Q: What does mBEEF give for the lithium gold fluoride LiAuF2 [R-3m]?
A: The hole mass (harmonic mean over directions) is 0.567 m_e.

Task: estimate the TASK result for Cs2PtBi2 intermetallic [Cmcm] (remark: doubtful).
Answer: hole mass (harmonic mean over directions) 0.840 m_e

Q: What does r²SCAN+rVV10 give for the potassium thallium indium chloride KTlIn2Cl4 [P2/m] (remark: doubtful)?
A: The hole mass (harmonic mean over directions) is 0.384 m_e.

Task: estimate the r²SCAN+D3(BJ) result for KLi2SbSe2S2 [Fmm2].
Answer: hole mass (harmonic mean over directions) 1.346 m_e, highest zone-centre vibration of the computed cell 381.7 cm⁻¹ and energy of mixing from KLi2SbSe4 and KLi2SbS4 in the I-42m structure 5.270 meV/atom

Q: What does GGA-PBEsol give for the magnesium zinc selenide Mg4ZnSe5 [I-4m2]?
A: The hole mass (harmonic mean over directions) is 0.491 m_e, the shear modulus (Hill average) is 16.95 GPa, the Young's modulus (Hill average) is 45.77 GPa, the elastic constant C11 is 80.01 GPa and the elastic constant C12 is 28.07 GPa.

Q: What does PBEsol+U give for Mg2GeSiN4 [I-4] (remark: doubtful)?
A: The hole mass (harmonic mean over directions) is 1.393 m_e.

Q: What does r²SCAN+rVV10 give for the calcium lead molybdenum oxide Ca3PbMo2O10 [Pmm2] (remark: doubtful: two programs disagree under rev-vdW-DF2)?
A: The hole mass (harmonic mean over directions) is 2.203 m_e.

Task: estimate the r²SCAN+D3(BJ)-ATM result for Mg2ZnCd2S2Te3 [Cm].
Answer: hole mass (harmonic mean over directions) 0.531 m_e

Q: What does HSE give for Ba2MgS2BrCl [I4mm]?
A: The hole mass (harmonic mean over directions) is 0.775 m_e and the energy of mixing from Ba2MgS2Br2 and Ba2MgS2Cl2 in the I4/mmm structure is 1.293 meV/atom.

Task: estimate the r²SCAN+rVV10 result for the lanthanum chromium hydride LaCrH6 [R-3m] (remark: not the ground state).
Answer: hole mass (harmonic mean over directions) 0.370 m_e and largest spin moment on one atom 2.146 μB

Task: estimate the PBEsol+D3(BJ) result for C6HCl2N3O6 [C2] (at 1.5 gigapascals) (remark: doubtful).
Answer: hole mass (harmonic mean over directions) 4.787 m_e

Task: estimate the rev-vdW-DF2 result for CdI2-type hafnium disulphide (-1% [0001] uniaxial strain).
Answer: hole mass (harmonic mean over directions) 0.665 m_e, energy relative to the unstrained cell 0.391 meV/atom and uniaxial stress, positive in tension -0.424 GPa

Task: estimate the r²SCAN+D3(BJ) result for CaSbTe3 [R-3].
Answer: hole mass (harmonic mean over directions) 0.357 m_e

Q: What does BEEF-vdW give for the rubidium chloride RbCl2 [I4/mmm] (+1.5% (110) biaxial strain)?
A: The hole mass (harmonic mean over directions) is 2.308 m_e.

Task: estimate the r²SCAN+D3(BJ) result for C9H5N [P-1] (remark: doubtful).
Answer: hole mass (harmonic mean over directions) 3.197 m_e

Task: estimate the GGA-PBEsol result for β-lutetium pyrosilicate (at 1.5 gigapascals).
Answer: hole mass (harmonic mean over directions) 2.683 m_e